DFT results

Within r²SCAN, Sr2GdBiO6 (P21/c) is found to have a 6p-projected electron count per Bi site in the occupied bands of 1.1, a DOS-weighted average of E − E_VBM over occupied Bi 6p states of -3.60 eV, a 2p-projected electron count per O site in the occupied bands of 5.1 and a DOS-weighted average of E − E_VBM over occupied O 2p states of -1.46 eV. tetragonal Pd5AgTe (#123) was studied in r²SCAN, where its 5p-projected electron count per Te site in the occupied bands equals 3.9 and its normalized first moment of the occupied Te 5p projected density of states about EF equals -5.10 eV.